Simulation summary

With PW91, we obtain for cubic perovskite lead metastannate an isotropic shear modulus μ (Hill approximation) of 77.39 GPa, a Hill-averaged Young's modulus of 195.7 GPa, an elastic constant C11 of 260.6 GPa, an elastic constant C12 of 77.39 GPa and an elastic constant C44 of 69.14 GPa.
Calculations on B3 aluminum phosphide (+1.2% equibiaxial strain in (001)) with PBEsol yield an isotropic shear modulus μ (Hill approximation) of 45.85 GPa, a Hill-averaged Young's modulus of 116.1 GPa, a total energy per atom referenced to zero strain of 2.246 meV atom⁻¹, an average in-plane stress (tensile positive) of 1.459 GPa and a Poisson's ratio νH in the Hill approximation of 0.266.
With PBEsol, we obtain for dolomite-type SrB₂SnO₆ an isotropic shear modulus μ (Hill approximation) of 49.98 GPa, a Hill-averaged Young's modulus of 130.8 GPa, an elastic constant C11 of 243.1 GPa, an elastic constant C12 of 85.89 GPa and an elastic constant C13 of 78.69 GPa.
With LDA, we obtain for zincblende zinc telluride an isotropic shear modulus μ (Hill approximation) of 26.34 GPa, a Hill-averaged Young's modulus of 68.27 GPa, an elastic constant C11 of 78.59 GPa, an elastic constant C12 of 44.23 GPa, an elastic constant C44 of 35.09 GPa and a Poisson's ratio νH in the Hill approximation of 0.296. In the lab, ZnTe (F-43m) shows a shear modulus of 23.5 GPa, a Young's modulus of 60 GPa (polycrystal, 298 K), a C11 of 71.34 GPa (cubic, single crystal, 298 K), a C12 of 41 GPa (sphalerite, single crystal), a C44 of 30.8 GPa (cubic) and a Poisson's ratio of 0.31.